DFT results

Within the learned potential PET-MAD, at its own relaxed structure and not DFT's, MgP (Pbca) is found to have a volume after relaxation with a machine learning potential of 20.32 Å3/atom, an E_f (MLIP energies, MLIP-relaxed geometries) of -0.573 eV per atom and a machine-learned force field energy above the hull of competing phases at MLFF-optimised geometries of 140 meV atom⁻¹. Within the learned potential PET-OMATPES, at its own relaxed structure and not DFT's, CrGaS3 (Pnma) is found to have a volume after relaxation with a machine learning potential of 20.80 Å3/atom, an E_f (MLIP energies, MLIP-relaxed geometries) of -0.987 eV per atom and a machine-learned force field energy above the hull of competing phases at MLFF-optimised geometries of -20 meV atom⁻¹.